formula, symmetry, case, method, remark, surface formation energy [J/m²]
BaMg2AgSi, I4mm, "(100) surface, 4.5 Å film", PET-OMat-S (machine-learned potential), -, 0.6
Ba4PdCuZn2, P-6m2, "(11-20) surface, 4.5 Å film", r2SCAN meta-GGA, -, 0.5
UFe2Si2, I4/mmm, "(001) surface, ending in half a plane of U over Si", r2SCAN meta-GGA, -, 1.9
Zr2Ir, I4/mcm, "(101) surface, ending in Zr over Ir", r2SCAN meta-GGA, -, 1.9
manganochromite (manganese chromite), -, "(100) facet, different surface termination", r2SCAN+U, may be polar, 2.0
Pb5TeS4(001) slab, #87, -, r2SCAN meta-GGA, -, 0.2
alpha-bismuth tetratitanate(100) slab, -, -, r2SCAN meta-GGA, -, 0.7
BaZnTiSe4, P4/nbm, "(101) surface, 9.6 Å film", DFT (PBEsol), -, 0.5